Computed values

Within GGA-PBEsol, NaBaZnSb (F-43m) is found to have a unit cell volume of 479.0 Å³ and a number of atoms in the cell of 16.
Within r²SCAN, SrAg2Te2 (P-3m1) is found to have a unit cell volume of 147.4 Å³ and a number of formula units Z of 1.
Ba2PbCaSe3S (P1) was studied in PET-MAD-S 1.6 (machine-learned potential), where its unit cell volume (16 atoms) equals 498.2 Å³.
Within r²SCAN, CaMo3P (R-3m) is found to have a unit cell volume (hexagonal axes) of 1686 Å³ and a number of atoms in the cell of 90.
Within r²SCAN, BaSrCrRuO6 (F-43m) is found to have a unit cell volume (40 atoms) of 486.0 Å³.
Rb2Zn3(SeO3)4 (P21/c) was studied in BLYP, where its unit cell volume equals 1681 Å³, its number of formula units Z equals 4 and its volume per atom equals 20.01 Å³.
Within vdW-DF3-opt2, BaCu2O2 (I41/amd) is found to have a unit cell volume (20 atoms) of 329.5 Å³.
Within GGA-PBEsol, KNaTeCl6 (P312) is found to have a unit cell volume of 280.0 Å³ and a number of formula units Z of 1.
Within r²SCAN, Tl4PbTe3 (I4/mcm) is found to have a unit cell volume (Z = 4) of 1069 Å³.
Within r²SCAN, MnPd12Ga3 (P4/mmm) is found to have a unit cell volume (16 atoms) of 235.0 Å³.
TiPdAu6 (C2/m) was studied in r²SCAN, where its unit cell volume (Z = 2) equals 270.6 Å³ and its volume per atom equals 16.91 Å³.
Within SevenNet-0 (machine-learned potential), BeMoO4 (I-4) is found to have a unit cell volume (Z = 2) of 245.0 Å³ and a volume per atom of 20.41 Å³.
Within r²SCAN+rVV10, Rb2BaNpS4 (P2/m) is found to have a unit cell volume of 246.2 Å³ and a number of atoms in the cell of 8.
In4GaP3Sb2 (R3m) was studied in PET-OMAD-S (machine-learned potential), where its unit cell volume (hexagonal axes) equals 831.9 Å³ and its number of atoms in the cell equals 30.
Within LDA, Cu10AlPt (P-62m) is found to have a unit cell volume of 137.7 Å³, a number of formula units Z of 1 and a volume per atom of 11.47 Å³.
RhAsS (P213) was studied in PET-MAD-S 1.6 (machine-learned potential), where its unit cell volume (12 atoms) equals 196.0 Å³ and its volume per atom equals 16.33 Å³.